First-principles data

Formula, Symmetry, Method, Computed least direct gap [eV]
orthorhombic Bi2 Mg1 Sr2, Cmc2_1, hybrid DFT (HSE06), 1.01
orthorhombic Ce1 Rh1 Se3, Pnma, hybrid DFT (HSE06), 0.74